Computed values

We ran r²SCAN on Mn3Al2Ge (Cmmm) and found that its unit cell volume is 166.6 Å³, its number of atoms in the cell is 12 and its volume per atom is 13.88 Å³.
When GeSb4S4 (P-3m1, #164) is calculated with rev-vdW-DF2, the unit-cell volume (Z = 1) is 223.1 Å³.